{"formula": "iron disilicide", "sg": "P4_2/mnm, No. 136", "case": "on the lattice of FeGe2", "expt.": "unstrained FeSi2 (orthorhombic β, Cmce): band gap 0.85 eV (298 K, direct)", "xc": "LAK", "calculated band gap [eV]": 0.8}
{"formula": "Fr2TlScCl6", "sg": "Fm-3m", "xc": "r²SCAN + SOC", "valence spin splitting [meV]": 0.00, "valence spin splitting coefficient α [eV Å]": 0.00, "conduction spin splitting [meV]": 0.00, "conduction spin splitting coefficient α [eV Å]": 0.00}
{"formula": "ordered ScTe0.5S0.5", "sg": "P6_3/mmc, No. 194", "xc": "GGA-PBEsol", "elastic constant C33 [GPa]": 158.9, "elastic constant C44 [GPa]": 79.56, "Poisson's ratio (Hill average)": 0.251, "longitudinal speed of sound in a polycrystal [km/s]": 5.619, "transverse speed of sound in a polycrystal [km/s]": 3.239, "elastic Debye temperature [K]": 393.1}
{"formula": "sodium rhodium niobium oxide (NaRh2NbO6)", "sg": "Pnma, No. 62", "xc": "r²SCAN", "energy of formation [eV/atom]": -1.8}
{"formula": "Te2O5", "sg": "P21", "case": "at 300 K", "xc": "r²SCAN", "median speed (heat carriers along the best direction) [km/s]": 2.1, "median lifetime (heat carriers along the best direction) [ps]": 20}
{"formula": "MgCdZn2O4", "sg": "R3m", "xc": "r²SCAN", "mean electron mass [m_e]": 0.21}
{"formula": "amorphous Si71La21Ti8 oxide", "xc": "a learned potential", "density [g/cm³]": 3.156, "number density [atoms/nm³]": 66.085, "mean coordination of the cations": 4.637}
{"formula": "cesium potassium cadmium chloride (CsK2Cd2Cl7)", "sg": "I4/mmm, No. 139", "xc": "r²SCAN+rVV10", "energy above hull [meV/atom]": 25, "cohesive energy [eV/atom]": 3.10, "density [g/cm³]": 3.27}
{"formula": "barium gadolinium oxide (BaGdO2)", "sg": "R-3m, No. 166", "xc": "r²SCAN", "rms displacement along one axis at 0 K (Ba) [Å]": 0.035, "rms displacement along one axis at 0 K (Gd) [Å]": 0.031, "rms displacement along one axis at 0 K (O) [Å]": 0.059}
{"formula": "KZrHP2O8", "sg": "P2/c, No. 13", "case": "O monovacancy (VO), site 4g at 0.25 0.29 0.21", "xc": "r²SCAN with HSE06 band edges", "remark": "further charges may be stable", "zero phonon line (electron capture at charge +1) [eV]": 3.34, "relaxation energy (electron capture at charge +1) [eV]": 1.80, "mean phonon energy (electron capture at charge +1) [meV]": 100, "classical barrier to nonradiative capture (electron capture at charge +1) [eV]": 0.33, "emission peak if radiative (electron capture at charge +1) [eV]": 1.53, "emission width at 300 K (electron capture at charge +1) [eV]": 1.02}
{"formula": "TaTiBaRbO6", "sg": "R3m, No. 160", "xc": "r²SCAN, of the electrons alone, at long wavelengths", "birefringence": 0.087, "refractive index": 2.240}
{"formula": "calcium niobium molybdenum oxide (Ca2NbMoO6)", "sg": "P2_1/c, No. 14", "xc": "r²SCAN+U", "quadrupole coupling size (Nb) [MHz]": 14.3, "highest NQR line (Nb) [MHz]": 2.29, "field gradient Vzz (Mo) [×10²¹ V/m²]": -1.06, "field gradient's asymmetry (Mo)": 0.85, "quadrupole coupling size (Mo) [MHz]": 0.567, "highest NQR line (Mo) [MHz]": 0.153}
{"formula": "Sr3Zn2Sn2", "sg": "Immm", "xc": "r²SCAN", "states at Fermi level with spin-orbit coupling [per eV per atom]": 0.38}
{"formula": "Zr-Fe compound Zr6Fe7", "sg": "R-3m, No. 166", "xc": "r²SCAN", "mean Bader charge (Zr) [e]": 0.86, "mean Bader charge (Fe) [e]": -0.74}
{"formula": "manganese nickel gold nitride (Mn4NiAuN2)", "sg": "P-6m2, No. 187", "xc": "r²SCAN", "states at the Fermi level [per eV per atom]": 0.34}
{"formula": "calcium titanium nitride (CaTiN2)", "sg": "P4/nmm, No. 129", "xc": "HSE", "calculated band gap [eV]": 1.9}
{"formula": "Sn5SiGe6", "sg": "P3m1, No. 156", "xc": "GGA-PBEsol", "volume [Å³/atom]": 27}
{"formula": "Hf-Cr-Mn compound HfCrMn", "sg": "Imma, No. 74", "xc": "r²SCAN", "elastic constant (C11) [GPa]": 241, "elastic constant (C12) [GPa]": 17.1, "elastic constant (C13) [GPa]": 49.7, "elastic constant (C22) [GPa]": 255, "elastic constant (C23) [GPa]": 47.0, "elastic constant (C33) [GPa]": 154}
{"formula": "C12H14CdN4O7S", "sg": "Cc, No. 9", "xc": "r²SCAN+rVV10", "volume [Å³/atom]": 10}
{"formula": "hafnium zirconium copper antimonide (Hf3Zr3CuSb2)", "sg": "P-62m, No. 189", "xc": "r²SCAN", "volume [Å³/atom]": 21}
{"formula": "zirconium indium boride (Zr3InB)", "sg": "Pm-3m, No. 221", "xc": "r²SCAN", "nearest neighbours (Zr–B) [Å]": 2.33, "nearest neighbours (Zr–In) [Å]": 3.29}
{"formula": "magnesium rhodium aluminum silicide (Mg2Rh5AlSi2)", "sg": "P4/mbm, No. 127", "xc": "r²SCAN", "mean Bader basin volume (Mg) [Å³]": 5.7, "mean Bader basin volume (Rh) [Å³]": 21.4, "mean Bader basin volume (Al) [Å³]": 6.8, "mean Bader basin volume (Si) [Å³]": 9.9}
{"formula": "silver copper gallium sulfide (AgCu2GaS4)", "sg": "Pmn2_1, No. 31", "xc": "r²SCAN", "bulk modulus [GPa]": 79}
{"formula": "tantalum germanide (Ta5Ge3)", "sg": "I4/mcm, No. 140", "case": "(310) surface", "xc": "r²SCAN", "surface energy [J/m2]": 2.2}
{"formula": "AgLaBaSe2S", "sg": "Cmcm, No. 63", "case": "Zr dopant on a La site (ZrLa)", "xc": "r²SCAN+rVV10 with HSE06 band edges", "remark": "further charges may be stable", "emission width at 300 K (hole capture at charge 0) [eV]": 0.33}
{"formula": "PmPrO2S", "sg": "P3m1, No. 156", "xc": "r²SCAN", "remark": "4f levels left out", "energy above hull [meV/atom]": 3, "density [g/cm³]": 6.21}
{"formula": "YFeO3", "sg": "P63/mmc", "xc": "r²SCAN+U", "remark": "has imaginary modes", "most imaginary phonon frequency [cm-1]": -105, "highest phonon frequency [cm-1]": 720}
{"formula": "C3H3CuN2", "sg": "P2_1/c, No. 14", "xc": "r²SCAN+rVV10", "electron mass (along c) [m_e]": 0.72, "electron mass (along b) [m_e]": 1.1, "electron mass (normal to the bc plane) [m_e]": 28}
{"formula": "manganese iron germanide (Mn5FeGe3)", "sg": "P6_3/mcm, No. 193", "xc": "r²SCAN", "field gradient Vzz (Fe) [×10²¹ V/m²]": -3.60, "field gradient's asymmetry (Fe)": 0.75, "field gradient Vzz (Ge) [×10²¹ V/m²]": 5.90, "field gradient's asymmetry (Ge)": 0.66, "quadrupole coupling size (Ge) [MHz]": 28.0, "highest NQR line (Ge) [MHz]": 4.50}
{"formula": "lithium magnesium fluoride (Li2MgF4)", "sg": "P4_122, No. 91", "xc": "r²SCAN", "shear modulus [GPa]": 35, "Young's modulus [GPa]": 88}
{"formula": "B20 cobalt monosilicide(110)", "case": "Si-terminated, with CoSi beneath", "xc": "r²SCAN", "tensile surface stress averaged over directions [N/m]": 3.2}
{"formula": "Sc-Hf-Zr compound ScHfZr", "sg": "I4mm, No. 107", "xc": "r²SCAN", "states at the Fermi level per eV per atom of its element (Sc 3d)": 1.26, "states at the Fermi level per eV per atom of its element (Hf 5d)": 1.19, "states at the Fermi level per eV per atom of its element (Zr 4d)": 1.20}